DFT-r2SCAN gives YMg2Pd9 (R-3m) an enthalpy of formation of -0.47 eV atom⁻¹. DFT-r2SCAN gives In$_4$Al$_2$PN$_5$ (P3m1, trigonal) an enthalpy of formation of -0.34 eV atom⁻¹.